Calculated properties

Formula; Space group; Functional; Remark; E_form [eV atom⁻¹]; observed
monoclinic Fe₄Al₁₃; -; MS2; -; -0.2; -
monoclinic Ca₂MnTaO₆; P2₁/c, no. 14; r2SCAN+U; -; -3.1; -
CsMnBr3; P63/mmc; revPBE; -; -1.3; -
rhombohedral NiRhO₃; R3̄, no. 148; r2SCAN; -; -1.0; -
hexagonal Lu₂S; P6₃mc, no. 186; PBEsol; -; -1.3; -
trigonal Hf₄NbS₈Te₂; P3m1, no. 156; PBEsol; doubtful: it includes the strain energy of another functional's geometry; -1.4; -
tetragonal MnVCo₆Al₄; I4/mmm, no. 139; PBEsol; -; -0.4; -
TaV2C2; R-3m; LDA; -; -0.5; -
hexagonal NaGeSb; P6₃mc, no. 186; PBEsol; -; -0.2; -
monoclinic Ti₆Al₃CN₂; C2/m, no. 12; PBEsol; -; -1.1; -
CsNa2LaI6; R3; WC; -; -1.7; -
monoclinic Ba₂Ta₆O₁₅(SeO₃)₂; C2/m, no. 12; r2SCAN; -; -2.8; -
orthorhombic ordered CdSnAs₁.₅P₀.₅; Fmm2, no. 42; SevenNet-0 (machine-learned potential); -; -0.1; -
cubic InMoF₆; Fm3̄m, no. 225; r2SCAN+U; -; -2.8; -
orthorhombic Ba₃Ge₂Si; Pnma, no. 62; r2SCAN; -; -0.6; -
cubic Ti₂MoRu; Fm3̄m, no. 225; HSE06; doubtful: it includes the strain energy of another functional's geometry; -0.4; -
trigonal Ra₃HgTa₂O₉; P3̄m1, no. 164; r2SCAN; -; -2.8; -
magnetoplumbite-type SrFe₁₂O₁₉; -; PBE0; -; -1.9; -
Au7Ge; Fm-3m; PBEsol; -; 0.0; -
orthorhombic ThTlLiSe₃; Cmcm, no. 63; r2SCAN; -; -1.5; -
tetragonal La₂TiRh₄Ge₃; P4̄m2, no. 115; r2SCAN; -; -0.9; -
tetragonal ordered Mg₀.₂₅Cd₀.₅Hg₀.₂₅Te; P4̄2m, no. 111; LDA; -; -0.4; -
orthorhombic Gd₂W₃O₁₂; Pbcn, no. 60; r2SCAN; -; -2.8; Gd2W3O12 (C2/c): formation enthalpy = -4607 kJ/mol (298 K)
tetragonal Au₅Zn₄Si; P4/mmm, no. 123; vdW-DF-cx; doubtful: it includes the strain energy of another functional's geometry; -0.1; -